Computed values

- Cu$_3$AlGeS$_5$(010) (Cc, monoclinic): DFT (r2SCAN) surface energy per unit area 0.57 J m⁻²
- TbIr2Si2 (P4/nmm, #129): DFT (r2SCAN) real dielectric function ε$_1$(633 nm) -1.2, imaginary part of the dielectric function at 633 nm 17
- O-La glass (40 at.% La, balance O), substitutional H impurity at the O site (H$_{\mathrm{O}}$), site average at E$_F$ = E$_v$, μ values from the H$_2$ and O$_2$ molecules: hybrid DFT (HSE06) (remark: this method failed its lab check; a learned potential made the glass; the carrier often lies away from the defect) formation energy E^f[X^q] at q = -1 9.15 eV
- Ba$_3$ZnFe$_2$O$_9$ (barium zinc iron oxide) (P$\bar{3}$m1, trigonal): r2SCAN+U bare intraband plasma frequency ħω_p 2.17 eV, smallest principal Drude plasma energy ħω_p 2.02 eV, lowest plasmon energy 4.07 eV, transparency window width above the plasmon energy 0.00 eV, percentage of solar radiation absorbed by an opaque slab 64 %, daylight transmittance of a 10 nm film 61 %
- ordered ScGa$_{0.5}$Al$_{0.5}$ (Fm$\bar{3}$m, cubic): AM05+SOC D(E) averaged from about 0.2 eV below to about 0.2 eV above E$_F$ 0.457 states/eV per atom
- TmPdAs (Pnma), holes: r2SCAN + SOC (remark: The undoped crystal's own electrons and holes change the coefficient by 10 μV/K or more up to 10¹⁹ per cm³ at 300 K, up to 10²⁰ at 600 K and up to 10²⁰ at 900 K, and the second set's often at heavier doping and lower temperature too. Those values, of which some even have their sign reversed, hang on the gap, and on giving electrons and holes the same relaxation time. r2SCAN usually makes a gap too narrow. In the DFT code and without spin-orbit coupling, HSE06 gives these bands no gap) (S²σ/τ)_max at T = 300 K 6.3 ×10¹⁰ W/(m K² s), (S²σ/τ)_max at T = 600 K 6.6 ×10¹⁰ W/(m K² s), (S²σ/τ)_max at T = 900 K 7.0 ×10¹⁰ W/(m K² s)
- BaZn2Sn2O7 (I4/mmm): DFT (r2SCAN) specific heat c$_v$ at 298 K 0.395 kJ/(kg K)
- InGa$_7$AsP$_7$ (Pmm2, orthorhombic), pair in the close arrangement: hybrid DFT (HSE06) computed maximum gap around the Fermi energy 2.085 eV, computed highest occupied to lowest unoccupied eigenvalue gap 2.085 eV
- KBaInF$_6$ (potassium barium indium fluoride) (P$\bar{3}$1c, trigonal): DFT (r2SCAN) d$_{NN}$(In–F) 2.08 Å, d$_{NN}$(Ba–F) 2.64 Å, d$_{NN}$(K–F) 2.64 Å
- In$_{0.3}$Zn$_{0.29}$Sn$_{0.27}$Ge$_{0.14}$O$_{1.56}$ glass: r2SCAN+rVV10 (remark: a learned potential made the glass; this method failed its lab check; its conductivities tend to be low) Allen-Feldman thermal conductivity at 100 K 0.432 W/(m K), Allen-Feldman thermal conductivity at 150 K 0.561 W/(m K), Allen-Feldman thermal conductivity at 200 K 0.648 W/(m K), Allen-Feldman thermal conductivity at 250 K 0.706 W/(m K), Allen-Feldman thermal conductivity at 400 K 0.796 W/(m K), Allen-Feldman thermal conductivity at 500 K 0.823 W/(m K)
- Ce$_2$ZrTiN$_5$ (cerium zirconium titanium nitride) (Cmc2$_1$, orthorhombic): DFT (r2SCAN) plasma energy 0.81 eV, r.m.s. Fermi speed 0.84 ×10⁵ m/s, product of electrical resistivity ρ and carrier mean free path λ 66.4 ×10⁻¹⁶ Ω m², ω$_p$,min 0.10 eV, largest principal value of ω$_p$ 1.38 eV, resistivity scaling figure of merit ρλ for the best axis 23.0 ×10⁻¹⁶ Ω m²
- Ca3Mg2Ag (C2/m), neutral B interstitial, 36-atom cell: DFT (PBEsol) D(E) averaged from about 0.4 eV below to about 0.4 eV above E$_F$ 0.732 states/eV per atom
- Al$_5$O$_6$(BO$_3$) (Cmc2$_1$, orthorhombic), temperature: 300 K: DFT (r2SCAN) lattice component of thermal conductivity (κ$_l$) 9.5 W/(m K), isotopically pure lattice thermal conductivity 9.6 W/(m K), lattice thermal conductivity at a grain size of 100 nm 5.6 W/(m K), thermal diffusivity of the lattice 4.1 mm²/s, volumetric specific heat at constant volume 2.31 MJ/(m³ K), anharmonic linewidth/frequency (heat-capacity-weighted, %) 1.1 [experiment: thermal conductivity = 4.96 W/(m K) (ceramic, 298 K, 99% dense)]
- CdScSbTe (R3m): MN15-L (remark: doubtful) directionally averaged hole effective mass (harmonic mean) 1.336 m_0
- Fe6GaGe (P-6m2), neutral N interstitial, 24-atom cell, from the pure elements: AM05 (remark: doubtful: it includes the strain energy of another functional's geometry) E$_f$ -0.83 eV
- Ba$_2$SrF$_6$ (barium strontium fluoride) (Immm, orthorhombic): DFT (r2SCAN) enthalpy of formation -4.19 eV atom⁻¹
- BiSiTe$_3$ (R$\bar{3}$, rhombohedral), substitutional As impurity at the Te site (As$_{\mathrm{Te}}$), in the growth environment that most promotes this defect: r2SCAN+rVV10 with HSE06 band edges energy of defect formation with the Fermi level at the gap centre 0.27 eV
- V3MnGa2C2 (P3m1): DFT (r2SCAN) elastic constant C$_{11}$ 319 GPa, elastic constant C$_{12}$ 76.3 GPa, elastic constant C$_{13}$ 115 GPa, elastic constant C$_{33}$ 312 GPa, elastic constant C$_{44}$ 134 GPa, elastic constant C$_{14}$ 1.7 GPa
- Cs$_4$SnGe$_3$Br$_{12}$ (Im$\bar{3}$m, cubic): hybrid DFT (HSE06) computed energy band gap 0.77 eV
- zinc-blende CdTe (F-43m), vacancy of Cd next to a vacancy of Cd: hybrid DFT (HSE06) (remark: v_Cd–v_Cd can rearrange into a lower defect) complex binding energy for Fermi energy at the conduction band edge (isolated defects minus complex) -1.21 eV
- Heusler YCu$_2$In(110) (Fm$\bar{3}$m, cubic), 9.2 Å thick: hybrid DFT (HSE06) (remark: doubtful: the cells may differ in a second way, such as a distortion that only some of them made, so their differences needn't come from the stated change) D(E) averaged from about 0.2 eV below to about 0.2 eV above E$_F$ 0.398 states/eV per atom
- Ba$_3$CrSe$_5$ (barium chromium selenide) (P6$_3$/mcm, hexagonal): r2SCAN+U theoretical density 5.62 g/cm^3, energy relative to competing phases 54 meV/atom
- Mg$_2$MnTaO$_6$ (magnesium manganese tantalum oxide) (P1, triclinic): r2SCAN+U upper bound on the polarization switching barrier 69.4 meV/atom
- Ti$_2$OTe$_2$(001) (I4/mmm, tetragonal): r2SCAN+D4 surface energy per unit area 0.13 J m⁻²
- V$_5$Si$_3$ (vanadium silicide) (I4/mcm, tetragonal), (321) face: DFT (r2SCAN) surface energy per unit area 2.66 J m⁻²
- CsRbAu2Te2Se4 (C2), +1% uniaxial strain along [100], other dimensions held: DFT (PBEsol) (remark: without LO-TO splitting) highest phonon wavenumber at q = 0 (without LO–TO splitting) 228 cm^-1
- perovskite CdVO$_3$: r2SCAN+U Néel temperature 95 K, mean-field critical temperature 151 K, T$_{CW}$ -3.9 K, magnon band width 110 meV, maximum magnon velocity v$_{max}$ 23 km s⁻¹, smallest spin wave velocity 12 km s⁻¹
- Ba$_2$NiRuGa$_6$ intermetallic (R$\bar{3}$m, rhombohedral): DFT (r2SCAN) d$_{NN}$(Ni–Ga) 2.40 Å, d$_{NN}$(Ru–Ga) 2.45 Å, d$_{NN}$(Ba–Ga) 3.43 Å
- K2NiTe2 (Immm): r2SCAN+rVV10 VB1–VB2 splitting 0.10 eV
- HoTe3 (Cmcm): hybrid DFT (HSE06) (remark: 4f levels left out) computed energy band gap 0.00 eV
- X2-Lu$_2$SiO$_5$, n-type carriers: HSE06 + SOC thermopower at 300 K for a doping level of 1e+18 cm⁻³ -393 μV K⁻¹, thermopower at 300 K for a doping level of 1e+19 cm⁻³ -203 μV K⁻¹, thermopower at 300 K for a doping level of 1e+20 cm⁻³ -63 μV K⁻¹
- NiVO$_3$ (nickel vanadium oxide) (P$\bar{1}$, triclinic): DFT (r2SCAN) Néel temperature 211 K, mean-field critical temperature 309 K, T$_{CW}$ -51 K, magnon band width 219 meV, maximum magnon velocity v$_{max}$ 25 km s⁻¹ [experiment: Néel temperature = 153 K (triclinic distorted corundum), Curie-Weiss temperature = -129.5 K (triclinic distorted ilmenite, dc susceptibility)]